Computed values

With DFT-PBEsol, we obtain for Nb2Ga7C (space group R-3m) a volume of 16 Å³ per atom.
Calculations on NaBiF2I2 (space group P4mm, No. 99) with DFT-PBE (remark: doubtful) yield a hole mass (harmonic mean over directions) of 1.333 m_e.
Calculations on CaAl2C2 (space group P-3m1, No. 164) with DFT-r2SCAN yield a volume of 13 Å³ per atom.
Calculations on Ag3Hf2F14 (space group C2/m, No. 12) with DFT-r2SCAN yield a formation energy of -2.7 eV per atom.